{"formula": "triclinic IrP2O7", "sg": "P-1", "xc": "DFT (r2SCAN)", "VB1–VB2 splitting in the spin channel of the VBM [eV]": 0.03}
{"formula": "TlMnAs3S6", "sg": "P31c", "xc": "DFT (r2SCAN)", "VB1–VB2 splitting in the spin channel of the VBM [eV]": 0.00}
{"formula": "monoclinic Rb3CePm2S6", "sg": "C2/m", "xc": "r2SCAN+rVV10", "VB1–VB2 splitting in the spin channel of the VBM [eV]": 1.97, "depth of the opposite-spin valence-band top below the VBM [eV]": 1.94}
{"formula": "monoclinic AgPdP2O7", "sg": "C2", "xc": "DFT (r2SCAN)", "VB1–VB2 splitting in the spin channel of the VBM [eV]": 0.31}
{"formula": "orthorhombic cobalt(III) sulfate", "sg": "Pbcn", "xc": "r2SCAN+U", "VB1–VB2 splitting in the spin channel of the VBM [eV]": 0.00}
{"formula": "RbCd2PuCl8", "sg": "P-1", "xc": "r2SCAN+rVV10", "VB1–VB2 splitting in the spin channel of the VBM [eV]": 0.17, "depth of the opposite-spin valence-band top below the VBM [eV]": 2.05}
{"formula": "orthorhombic KGdCdTe3", "sg": "Cmcm", "xc": "r2SCAN+rVV10", "VB1–VB2 splitting in the spin channel of the VBM [eV]": 0.04}
{"formula": "In2NpCl6", "sg": "P42/mnm", "xc": "r2SCAN+rVV10", "VB1–VB2 splitting in the spin channel of the VBM [eV]": 0.31}
{"formula": "monoclinic K2Ag2NpS4", "sg": "C2/m", "xc": "DFT (r2SCAN)", "VB1–VB2 splitting in the spin channel of the VBM [eV]": 0.31}
{"formula": "monoclinic K3Sc3MoO8", "sg": "C2/m", "xc": "r2SCAN+U", "VB1–VB2 splitting in the spin channel of the VBM [eV]": 0.12}
{"formula": "cubic Sm2Tc2O7", "sg": "Fd-3m", "xc": "DFT (r2SCAN)", "VB1–VB2 splitting in the spin channel of the VBM [eV]": 0.00}
{"formula": "tetragonal Mg30ZnCoO32", "sg": "P4/mmm", "xc": "r2SCAN+U", "VB1–VB2 splitting in the spin channel of the VBM [eV]": 0.00, "depth of the opposite-spin valence-band top below the VBM [eV]": 0.02}
{"formula": "triclinic C24H24Cu2N6O12", "sg": "P-1", "xc": "r2SCAN+rVV10", "VB1–VB2 splitting in the spin channel of the VBM [eV]": 0.22}
{"formula": "Rb2GdYSe4", "sg": "P-3m1", "xc": "r2SCAN+rVV10", "VB1–VB2 splitting in the spin channel of the VBM [eV]": 0.00}
{"formula": "monoclinic C5H11MnNO6", "sg": "Cc", "xc": "r2SCAN+U+rVV10", "VB1–VB2 splitting in the spin channel of the VBM [eV]": 0.06}
{"formula": "triclinic C7H4FeN3O2S2", "sg": "P-1", "xc": "r2SCAN+rVV10", "VB1–VB2 splitting in the spin channel of the VBM [eV]": 0.01}
{"formula": "monoclinic LiFeF4", "sg": "C2/c", "xc": "r2SCAN+U", "VB1–VB2 splitting in the spin channel of the VBM [eV]": 0.00}
{"formula": "monoclinic Ba4La2RuSbO12", "sg": "C2/m", "xc": "DFT (r2SCAN)", "VB1–VB2 splitting in the spin channel of the VBM [eV]": 0.03}